Calculated properties

HfO₁₂Sn₃Zn₄ in P1̄ / LAK / electron effective mass m* 0.26 m_e
Ba₆NPSb₂ in P2₁/c / r2SCAN+rVV10 / electron effective mass m* 0.75 m_e
Ca₄NSbTe in Cmcm / r2SCAN+rVV10 / electron effective mass m* 0.33 m_e
As₂Ca₃La₃PS₃ in Cm / r²SCAN (remark: doubtful) / electron effective mass m* 0.36 m_e
cesium hexachloroprotactinate(IV) (Cs₂PaCl₆) in Fm3̄m / r2SCAN+rVV10 / electron effective mass m* 10.00 m_e
K2TiSi3O9·H2O in P212121 / r²SCAN / electron effective mass m* 15.00 m_e
Cd2Zn2TeSe3 in C2 / r2SCAN+rVV10 / electron effective mass m* 0.11 m_e
Fe5P6TeO24 in P1 / r2SCAN+U / electron effective mass m* 2.60 m_e
I₅La₂ in P2₁/m / r2SCAN+rVV10 / electron effective mass m* 2.00 m_e
LiNaNb₂O₄ in P3̄m1, 1/1 SL / MGGAC (remark: doubtful) / electron effective mass m* 1.51 m_e
Na2SrPbCl6 in R3 / mBJ / electron effective mass m* 2.67 m_e
As₂Mg in I4₁22 / mBEEF / electron effective mass m* 0.19 m_e
CsKCa2P2 in P4mm / r²SCAN / electron effective mass m* 0.32 m_e
AlHfLiNi in F4̄3m / r²SCAN / electron effective mass m* 1.00 m_e
CaSe2O5 in C2/c / r2SCAN+D3(BJ) (remark: doubtful) / electron effective mass m* 2.02 m_e
AcCe₂Cs₃S₆ in C2/m / r2SCAN+rVV10 / electron effective mass m* 0.67 m_e
Rb2LiBiCl6 in Fm-3m / r2SCAN+rVV10 / electron effective mass m* 0.75 m_e
Na2Ba(SeO3)2 in P-1 / r²SCAN / electron effective mass m* 1.50 m_e
FeMn₁₁O₄₈P₁₂ in Pm / r2SCAN+U / electron effective mass m* 1.90 m_e
CaHfO₇Ti₂ in P1̄ / r²SCAN / electron effective mass m* 7.80 m_e
C4H4N6S2 in C2/c, at 4 GPa / HSE06+D3(BJ) / electron effective mass m* 3.33 m_e
HITeZr in R3m, sheet, 2L / HSE06+D3(BJ) / electron effective mass m* 1.19 m_e
Cl₆CsNaPb₂ in R3 / r2SCAN+rVV10 / electron effective mass m* 0.94 m_e
Cl₄CsK₂Tl in P2/m / SCAN / electron effective mass m* 0.73 m_e